Calculated properties

With r²SCAN+rVV10, we obtain for 1L-PtS2/RuO2(110) a unrelaxed work of separation of 0.395 J/m², a spacing of 2.319 Å, a work function of the contact of 5.471 eV and a change of vacuum level on adding the sheet of 0.157 eV.